DFT results

## stannite Cu2HgSnTe4, vacancy on the copper sublattice (VCu), in the growth regime where the defect forms most readily
r2SCAN+rVV10 with HSE06 band edges results
formation energy (charge 0, Fermi level at VBM): 0.37 eV
formation energy (charge -1, Fermi level at VBM): 0.39 eV

## M'-LuO4Ta, tantalum self-interstitial (Ta_i), in the growth regime where the defect forms most readily
r2SCAN with HSE06 band edges results
formation energy (charge -1, Fermi level at VBM): 9.68 eV

## Ca4P6O19 (space group P-1), Y on Ca's site, site 2i at 0.1 0.65 0.33, in the growth that favours it most
r2SCAN with HSE06 band edges results
formation energy (charge +1, Fermi level at VBM): -3.23 eV
formation energy (charge -1, Fermi level at VBM): 5.54 eV

## HfS2 (space group P63/mmc), niobium-for-hafnium substitution (NbHf), in the growth regime where the defect forms most readily
r2SCAN+rVV10 with HSE06 band edges results
formation energy (charge +1, Fermi level at VBM): -0.18 eV
formation energy (charge 0, Fermi level at VBM): 0.86 eV
formation energy (charge -1, Fermi level at VBM): 2.41 eV

## pyrochlore Hf2La2O7, neodymium-for-lanthanum substitution (NdLa), in the growth regime where the defect forms most readily
r2SCAN with HSE06 band edges results
remark: further charges may be stable
formation energy (charge 0, Fermi level at VBM): 0.02 eV

## triclinic La2O9W2, carbon-for-oxygen substitution (CO), Wyckoff position 2i (0.49, 0.15, 0.72), at the chemical potential limit that most favours the defect
r2SCAN with HSE06 band edges results
remark: further charges may be stable
formation energy (charge +4, Fermi level at VBM): -7.62 eV
formation energy (charge +3, Fermi level at VBM): -4.53 eV
formation energy (charge +2, Fermi level at VBM): -2.12 eV
formation energy (charge +1, Fermi level at VBM): 1.08 eV
formation energy (charge 0, Fermi level at VBM): 3.92 eV
formation energy (charge -1, Fermi level at VBM): 7.61 eV

## I6Li2O18Pt (space group P3), nitrogen-for-oxygen substitution (NO), 3d (0.53, 0.39, 0.32), μ_i fixed by equilibrium with the decomposition products
r2SCAN with HSE06 band edges results
formation energy (charge +3, Fermi level at VBM): 0.62 eV
formation energy (charge +2, Fermi level at VBM): 1.62 eV
formation energy (charge +1, Fermi level at VBM): 2.90 eV
formation energy (charge 0, Fermi level at VBM): 4.42 eV
formation energy (charge -1, Fermi level at VBM): 6.65 eV

## Mg2O3Zn (space group Cmc21), cerium-for-zinc substitution (CeZn), in the growth regime where the defect forms most readily
r2SCAN with HSE06 band edges results
remark: further charges may be stable
formation energy (charge +2, Fermi level at VBM): -3.28 eV
formation energy (charge +1, Fermi level at VBM): -1.13 eV

## AgZn2GaO4 (space group I-42m), Ga vacancy, in equilibrium with the phases into which the crystal would decompose
r2SCAN with HSE06 band edges results
remark: further charges may be stable
formation energy (charge +2, Fermi level at VBM): 2.64 eV
formation energy (charge -1, Fermi level at VBM): 5.08 eV
formation energy (charge -2, Fermi level at VBM): 6.90 eV
formation energy (charge -3, Fermi level at VBM): 9.10 eV

## S3Sb2 (space group C2/m), vacancy on the sulfur sublattice (VS), Wyckoff position 4i (0.43, 0, 0.66), at the chemical potential limit that most favours the defect
r2SCAN+rVV10 with HSE06 band edges results
formation energy (charge +2, Fermi level at VBM): -0.83 eV

## monoclinic Ga2O3, nitrogen interstitial (N_i), in the growth regime where the defect forms most readily
r2SCAN with HSE06 band edges results
remark: further charges may be stable
formation energy (charge +3, Fermi level at VBM): 0.45 eV
formation energy (charge +2, Fermi level at VBM): 1.94 eV
formation energy (charge +1, Fermi level at VBM): 3.55 eV
formation energy (charge 0, Fermi level at VBM): 5.68 eV
formation energy (charge -1, Fermi level at VBM): 9.52 eV
formation energy (charge -3, Fermi level at VBM): 18.21 eV

## BiMg3N (space group Pm-3m), bismuth-on-nitrogen antisite (BiN), in the growth regime where the defect forms most readily
r2SCAN with HSE06 band edges results
formation energy (charge +3, Fermi level at VBM): 4.52 eV
formation energy (charge +2, Fermi level at VBM): 4.04 eV
formation energy (charge +1, Fermi level at VBM): 4.01 eV
formation energy (charge 0, Fermi level at VBM): 4.25 eV

## high-temperature monoclinic BiO4P, nitrogen-for-oxygen substitution (NO), Wyckoff position 2e (0.76, 0.25, 0.32), at the chemical potential limit most favorable to the defect
r2SCAN with HSE06 band edges results
formation energy (charge +1, Fermi level at VBM): 1.79 eV
formation energy (charge 0, Fermi level at VBM): 2.61 eV
formation energy (charge -1, Fermi level at VBM): 4.29 eV

## SrZrF6 (space group Cmme), Cr on Zr's site, in the growth that favours it most
r2SCAN with HSE06 band edges results
formation energy (charge +2, Fermi level at VBM): -1.71 eV
formation energy (charge +1, Fermi level at VBM): -0.68 eV
formation energy (charge 0, Fermi level at VBM): 1.36 eV
formation energy (charge -1, Fermi level at VBM): 5.17 eV
formation energy (charge -2, Fermi level at VBM): 11.91 eV

## AgBO2 (space group Cc), Cl on O's site, site 4a at 0.26 0.14 0.73, in equilibrium with the phases into which the crystal would decompose
r2SCAN with HSE06 band edges results
formation energy (charge +1, Fermi level at VBM): 2.25 eV
formation energy (charge -1, Fermi level at VBM): 4.72 eV

## Ba2NdO6Sb (space group R-3), nitrogen-for-oxygen substitution (NO), in the growth regime where the defect forms most readily
r2SCAN with HSE06 band edges results
remark: further charges may be stable
formation energy (charge +1, Fermi level at VBM): 1.49 eV
formation energy (charge 0, Fermi level at VBM): 2.95 eV
formation energy (charge -1, Fermi level at VBM): 5.27 eV

## AlBCu2S4 (space group I-4), magnesium-for-copper substitution (MgCu), growth environment most conducive to this defect, lattice site 2c (0, 0.5, 0.25)
r2SCAN with HSE06 band edges results
remark: further charges may be stable
formation energy (charge +1, Fermi level at VBM): -0.05 eV
formation energy (charge 0, Fermi level at VBM): 2.73 eV
formation energy (charge -1, Fermi level at VBM): 5.43 eV

## O4Sb2Zn (space group P42/mbc), antimony-on-zinc antisite (SbZn), in the growth regime where the defect forms most readily
r2SCAN with HSE06 band edges results
formation energy (charge +3, Fermi level at VBM): -4.44 eV
formation energy (charge +2, Fermi level at VBM): -2.13 eV
formation energy (charge 0, Fermi level at VBM): 2.82 eV
formation energy (charge -1, Fermi level at VBM): 5.83 eV

## CCuLiO3 (space group P21/c), vacancy on the lithium sublattice (VLi), in the growth regime where the defect forms most readily
r2SCAN with HSE06 band edges results
remark: further charges may be stable
formation energy (charge 0, Fermi level at VBM): 0.20 eV
formation energy (charge -1, Fermi level at VBM): 1.01 eV

## pyrite-type CdS2 (space group Pa-3), phosphorus-for-sulfur substitution (PS), in the growth regime where the defect forms most readily
r2SCAN with HSE06 band edges results
remark: further charges may be stable
formation energy (charge -1, Fermi level at VBM): 2.79 eV

## BeCdSe2 (space group Pna21), nitrogen-for-selenium substitution (NSe), Wyckoff site 4a, (x, y, z) = (0.05, 0.6, 0.66), atomic chemical potentials minimizing the defect formation energy
r2SCAN with HSE06 band edges results
formation energy (charge +1, Fermi level at VBM): 3.14 eV
formation energy (charge -1, Fermi level at VBM): 3.54 eV

## CaO6P2 (space group Cc), carbon-for-oxygen substitution (CO), Wyckoff site 4a, (x, y, z) = (0.11, 0.1, 0.54), atomic chemical potentials minimizing the defect formation energy
r2SCAN with HSE06 band edges results
formation energy (charge +1, Fermi level at VBM): 0.35 eV
formation energy (charge 0, Fermi level at VBM): 4.00 eV
formation energy (charge -1, Fermi level at VBM): 7.96 eV
formation energy (charge -2, Fermi level at VBM): 13.08 eV

## spinel Sn3N4 (space group Fd-3m), Sb on Sn's site, site 16d at 0.5 0.5 0.5, in equilibrium with the phases into which the crystal would decompose
r2SCAN with HSE06 band edges results
formation energy (charge +1, Fermi level at VBM): -1.16 eV
formation energy (charge 0, Fermi level at VBM): 0.46 eV

## tetragonal LaO4V, hydrogen interstitial (H_i), in the growth regime where the defect forms most readily
r2SCAN with HSE06 band edges results
formation energy (charge +1, Fermi level at VBM): -2.15 eV
formation energy (charge 0, Fermi level at VBM): 1.41 eV
formation energy (charge -1, Fermi level at VBM): 6.50 eV